Calculated properties

According to DFT (r2SCAN), CrMnZn2 (#6) has a formation energy from the elements of -0.03 eV/atom.
At the r2SCAN+rVV10 level, Hg2Zn5Se5 (#6) shows a formation energy from the elements of -0.65 eV/atom.
According to DFT (r2SCAN), HgRuF6 (P-1) has a formation energy from the elements of -1.84 eV/atom.
At the DFT (r2SCAN) level, Mg4P6N12S (#217) shows a formation energy from the elements of -1.02 eV/atom.
According to hybrid DFT (HSE06), Ni2AuCu (#99) (remark: doubtful: it includes the strain energy of another functional's geometry) has a formation energy from the elements of 0.07 eV/atom.
At the DFT (r2SCAN) level, Ti8Nb2Rh (C2/m) shows a formation energy from the elements of -0.14 eV/atom.
At the DFT (r2SCAN) level, Hf3Zr3CoAs2 (#189) shows a formation energy from the elements of -0.79 eV/atom.
At the DFT (LDA) level, Tl2MnSiTe4 (#121) (remark: doubtful: it includes the strain energy of another functional's geometry) shows a formation energy from the elements of -0.03 eV/atom.
According to DFT (r2SCAN), SrSn5 (#71) has a formation energy from the elements of -0.23 eV/atom.
At the DFT (r2SCAN) level, Li2Co12Ni7 (P2/m) shows a formation energy from the elements of 0.02 eV/atom.
According to optB88-vdW, YAgTe2 (#19) (remark: doubtful: it includes the strain energy of another functional's geometry) has a formation energy from the elements of -0.94 eV/atom.
According to DFT (r2SCAN), Ti2BC (#63) has a formation energy from the elements of -0.95 eV/atom.
According to DFT (r2SCAN), ZrIn2Al (#139) has a formation energy from the elements of -0.35 eV/atom.
According to r2SCAN+rVV10, Zr2GeO6 (#15) has a formation energy from the elements of -3.18 eV/atom.
At the optB86b-vdW level, MgLaIrGe2 (I-4m2) (remark: doubtful: it includes the strain energy of another functional's geometry) shows a formation energy from the elements of -0.69 eV/atom.
At the AM05 level, CaHfCu2 (#123) shows a formation energy from the elements of -0.03 eV/atom.